DFT results

We ran r2SCAN on Pd7Zr (No. 225) and found that its reflectance (450 nm) is 49 %, its reflectance (550 nm) is 62 %, its reflectance (633 nm) is 58 % and its reflectance (650 nm) is 59 %. We ran r2SCAN on Au3GaSn2 (No. 139) and found that its reflectance (450 nm) is 85 %, its reflectance (550 nm) is 83 %, its reflectance (633 nm) is 80 % and its reflectance (650 nm) is 79 %. When Ag7Ga2Sr3 (No. 166) is calculated with r2SCAN, the reflectance (450 nm) is 69 %, the reflectance (550 nm) is 74 %, the reflectance (633 nm) is 77 % and the reflectance (650 nm) is 77 %. When Ga2IrPtSr (No. 129) is calculated with r2SCAN, the reflectance (450 nm) is 53 %, the reflectance (550 nm) is 56 %, the reflectance (633 nm) is 59 % and the reflectance (650 nm) is 60 %. We ran r2SCAN on As2HfLa (No. 166) and found that its reflectance (450 nm) is 38 %, its reflectance (550 nm) is 38 %, its reflectance (633 nm) is 33 % and its reflectance (650 nm) is 32 %. We ran r2SCAN+rVV10 on Pt2Te (No. 63) and found that its reflectance (450 nm) is 53 %, its reflectance (550 nm) is 56 %, its reflectance (633 nm) is 58 % and its reflectance (650 nm) is 58 %. When PdPtZn (No. 6) is calculated with r2SCAN, the reflectance (450 nm) is 56 %, the reflectance (550 nm) is 61 %, the reflectance (633 nm) is 65 % and the reflectance (650 nm) is 65 %. We ran r2SCAN on FeMo2Ni3 (No. 194) and found that its reflectance (450 nm) is 64 %, its reflectance (550 nm) is 63 %, its reflectance (633 nm) is 65 % and its reflectance (650 nm) is 66 %. We ran r2SCAN on TaGa3 (I4/mmm) and found that its reflectance (450 nm) is 58 %, its reflectance (550 nm) is 52 %, its reflectance (633 nm) is 52 % and its reflectance (650 nm) is 53 %. When Ag5Au6Zn (No. 65) is calculated with r2SCAN, the reflectance (450 nm) is 43 %, the reflectance (550 nm) is 85 %, the reflectance (633 nm) is 91 % and the reflectance (650 nm) is 92 %. When Ca3BiP (P2/m) is calculated with r2SCAN+rVV10, the reflectance (450 nm) is 39 %, the reflectance (550 nm) is 37 %, the reflectance (633 nm) is 36 % and the reflectance (650 nm) is 36 %. When Ni3Sn2Sr (No. 194) is calculated with r2SCAN, the reflectance (450 nm) is 39 %, the reflectance (550 nm) is 44 %, the reflectance (633 nm) is 50 % and the reflectance (650 nm) is 51 %.